Simulation summary

| formula | space group | functional | result |
|---|---|---|---|
| Ti4InGeN2 | P-6m2, no. 187 | r2SCAN | volume of the unit cell (8 atoms) 108.2 Å³ |
| Sb3ScSe2S2Te2 | Cm, no. 8 | PET-OMat-S+D3(BJ) (machine-learned potential) | volume of the unit cell (Z = 2) 525.8 Å³ |
| YAgS2 | P3m1, no. 156 | r2SCAN | volume of the unit cell 93.44 Å³; number of formula units Z 1 |
| Hg2SeS | P-4m2, no. 115 | PBEsol | volume of the unit cell (4 atoms) 108.9 Å³; volume per atom 27.23 Å³ |
| YMn2Al10 | Cmcm, no. 63 | r2SCAN | volume of the unit cell 837.2 Å³; number of atoms in the cell 52 |
| Fe3AlC | R-3m, no. 166 | r2SCAN | volume of the unit cell (hexagonal axes, Z = 3) 166.5 Å³ |
| Cs2HgSn3Se8 | P212121, no. 19 | r2SCAN+rVV10 | volume of the unit cell 1869 Å³; number of atoms in the cell 56; volume per atom 33.37 Å³ |
| Ni2RhPd | Pmmm, no. 47 | r2SCAN | volume of the unit cell (4 atoms) 50.68 Å³; volume per atom 12.67 Å³ |
| MgCo2 | P63/mmc, no. 194 | r2SCAN | volume of the unit cell 316.8 Å³; number of atoms in the cell 24 |
| hexagonal Co2Ge | P63/mmc, no. 194 | r2SCAN | volume of the unit cell (Z = 2) 67.10 Å³ |
| MgZr3O | Cmcm, no. 63 | r2SCAN | volume of the unit cell (20 atoms) 370.2 Å³ |
| β-NaFeO2-type LiInS2 | - | vdW-DF2 | volume of the unit cell (Z = 4) 389.8 Å³ |
| MnW3V8 | P-4m2 | SevenNet-0 (machine-learned potential) | volume of the unit cell 167.8 Å³; number of atoms in the cell 12 |
| MgCdSe2 | I-42d | LDA | volume of the unit cell 419.9 Å³; number of formula units Z 4 |
| ZrTi2Au | P42/mmc, no. 131 | r2SCAN | volume of the unit cell 144.8 Å³; number of formula units Z 2; volume per atom 18.10 Å³ |
| InAlSnO4 | Pnma | r2SCAN+rVV10 | volume of the unit cell (28 atoms) 448.3 Å³ |